Computed values

| compound | space group | method | remark | magnetic moment per formula unit [μB] |
|---|---|---|---|---|
| BaFe$_2$GeSe$_6$ | P4/mbm, tetragonal | r2SCAN | - | 0.00 |
| CrB2 | R-3m | r2SCAN | the magnetic order is undecided | 0.00 |
| Cr3Mn2 | I4/mmm | r²SCAN+rVV10 | - | 0.00 |
| SrRh$_2$Si$_2$ | I4/mmm, tetragonal | r2SCAN | - | 0.00 |